Computed values

compound, space group, case, functional, electronic heat capacity coefficient γ [mJ/(mol K²)]
Nb6RhNi, "Pm-3, No. 200", -, PBEsol+DMFT, 12.168
RuAl4, "P-6m2, No. 187", -, PBEsol+DMFT, 5.625
HfCoGe, "Pnma, No. 62", -, PBEsol+DMFT, 6.576
Zr3Pd2In, "P4/mmm, No. 123", -, PBEsol+DMFT, 10.992
PtNi5, "P-6m2, No. 187", -, PBEsol+DMFT, 150.18
dicobalt nitride (Co2N), "Pbcn, No. 60", -, PBEsol+DMFT, 12.537
Ni2SnTe2, "P63/mmc, No. 194", "2D sheet, 1-layer", PBEsol+DMFT, 6.005
V4ZrS10, "P-3m1, No. 164", (0001)-plane biaxial strain: -2%, PBEsol+DMFT, 50.76
PtCo2PdNi4, Pmmm, +0.5% uniaxial strain along [100], PBEsol+DMFT, 198.72
ε-titanium monoxide (TiO), -, (0001)-plane biaxial strain: -0.75%, PBEsol+DMFT, 0.470
LiMgNiPb, "F-43m, No. 216", -, PBEsol+DMFT, 3.432
Fe2PtAl3, P4/mmm, -, PBEsol+DMFT, 17.928